DFT results

Calculations on PSeYZr (space group R3m) with r²SCAN yield a resistivity times mean free path, ρλ (in the basal plane) of 35.30 10⁻¹⁶ Ω m² and a resistivity times mean free path, ρλ (along c) of 91.53 10⁻¹⁶ Ω m².